DFT results

Sn3In (space group P6_3/mmc, No. 194)
functional: PBEsol
unit cell volume (Z = 2): 208.7 Å³

NaCsBr2 (space group P4/nmm, No. 129)
functional: PET-OMAD-S (machine-learned potential)
conventional cell volume: 300.2 Å³
number of atoms in the cell: 8
volume per atom: 37.52 Å³

Ir5NiCr6 (space group Immm, No. 71)
functional: r²SCAN
conventional cell volume (Z = 2): 319.2 Å³

In4AlAs3Sb2 (space group R3m)
functional: PET-OMat-S (machine-learned potential)
volume of the conventional unit cell (hexagonal axes): 931.7 Å³
number of atoms in the cell: 30

Be3Pd2Co (space group P4/mmm, No. 123)
functional: r²SCAN
cell volume (6 atoms): 61.20 Å³

K2Li4SrGe24P24 (space group P4/m)
functional: r²SCAN+rVV10
volume of the unit cell (55 atoms): 1230 Å³

Ta8Cd (space group I4/mmm)
functional: r²SCAN
cell volume (Z = 2): 328.5 Å³

Ga7B3 (space group C2/m, No. 12)
functional: r²SCAN
volume of the unit cell (Z = 16): 2616 Å³

Sn3RbAs3 (space group Pnma, No. 62)
functional: HSEsol
unit cell volume (Z = 4): 833.6 Å³
volume per atom: 29.77 Å³

Al2GaAsP2 (space group Imm2, No. 44)
functional: PBE
unit-cell volume (12 atoms): 260.8 Å³

NiCs2Se2 (space group P-1, No. 2)
functional: r²SCAN+rVV10
volume of the conventional unit cell (Z = 2): 333.2 Å³

Ti4Mg4SrBaO14 (space group Cm, No. 8)
functional: PBEsol
volume of the unit cell: 547.1 Å³
number of atoms in the cell: 48

Ag2Pt3 (space group P-3m1, No. 164)
functional: r²SCAN
unit cell volume: 79.45 Å³
number of atoms in the cell: 5
volume per atom: 15.89 Å³

PtAu (space group P4/mmm)
functional: PBEsol
unit cell volume (6 atoms): 95.65 Å³

SVO4F (space group Pnma, No. 62)
functional: PBE+U
conventional cell volume: 360.4 Å³
number of atoms in the cell: 28

Cu2SiH2S4 (space group C2, No. 5)
functional: HSEsol
cell volume (18 atoms): 278.3 Å³

TiTeH2 (space group R-3m, No. 166)
functional: optB88-vdW
unit-cell volume (hexagonal axes, 24 atoms): 315.1 Å³

PtCo (space group Pm-3m, No. 221)
functional: r²SCAN
unit cell volume (2 atoms): 27.67 Å³
volume per atom: 13.83 Å³

Ni3Pd (space group P6_3/mmc, No. 194)
functional: r²SCAN
unit cell volume (8 atoms): 94.28 Å³
volume per atom: 11.79 Å³

Al5Rh4V (space group P4/mmm, No. 123)
functional: r²SCAN
unit-cell volume: 134.9 Å³
number of atoms in the cell: 10
volume per atom: 13.49 Å³

Cr2Si (space group P4_2/mmc, No. 131)
functional: r²SCAN
unit cell volume: 282.0 Å³
number of formula units Z: 8
volume per atom: 11.75 Å³

HfSSe (space group P3m1, No. 156)
functional: PBE+D3(BJ)
conventional cell volume (Z = 1): 68.64 Å³

LiPdBe2 (space group Fm-3m)
functional: r²SCAN
volume of the unit cell: 171.4 Å³
number of atoms in the cell: 16

Ag2LiSbSe4 (space group P-42m, No. 111)
functional: WC
cell volume V: 265.8 Å³
number of atoms in the cell: 8